DFT results

[r2SCAN+rVV10] BaW4N6 [Pmm2]: bulk modulus = 227 GPa
[DFT-PBEsol] Hf3Re3N [Fd-3m]: bulk modulus = 247 GPa
[DFT-r2SCAN] Fe3GaAl2 [Pmmm]: bulk modulus = 137 GPa
[PET-OMat-S (machine-learned potential)] NbPt8 [I4/mmm]: bulk modulus = 247 GPa
[DFT-r2SCAN] Ca3Fe4P4 [I-43m]: bulk modulus = 73 GPa
[DFT-r2SCAN] ScZr5Zn4 [P4/mmm]: bulk modulus = 101 GPa
[PET-OMat-S (machine-learned potential)] ZnSc2GeN4 [I-42m]: bulk modulus = 139 GPa
[DFT-r2SCAN] YPdAg2 [I4/mmm]: bulk modulus = 101 GPa